Calculated properties

## monoclinic AgBa8O2 (C2/c, no. 15)
r2SCAN+rVV10 results
average net Bader charge per Ba atom: 0.58 e
average net Bader charge per Ag atom: -1.67 e
average net Bader charge per O atom: -1.49 e

## monoclinic NiSrN3 (C2/m, no. 12)
r²SCAN results
m*h,a: 1.9 m₀
mh* along b: 12 m₀

## orthorhombic InNb3 (Cmcm, no. 63)
r²SCAN results
Bader volume averaged over Nb sites: 17.9 Å3
Bader volume averaged over In sites: 21.2 Å3

## tetragonal IrCrO4 (I41md, no. 109)
r2SCAN+U results
Cr 3d projected DOS at the Fermi level (states/eV per Cr atom): 0.32
Ir 5d projected DOS at the Fermi level (states/eV per Ir atom): 0.70
O 2p projected DOS at the Fermi level (states/eV per O atom): 0.24

## TaTe3 (P21/m)
r2SCAN+rVV10 results
avg. Im ε_inter for λ from 800 to 2500 nm: 18

## LiLa3HfTiO9 (P1), (01-1) surface
r²SCAN results
specific surface energy: 1.24 J m⁻²

## GdInPo2 (R-3m)
r2SCAN+rVV10 results
mh* (ab plane): 0.28 m₀
hole eff. mass (c direction): 0.14 m₀

## rhombohedral CaS2C2O6Cl6 (R-3, no. 148)
PBEsol+D3(BJ) results
remark: doubtful: it includes the strain energy of another functional's geometry
ΔHf: -1.20 eV atom⁻¹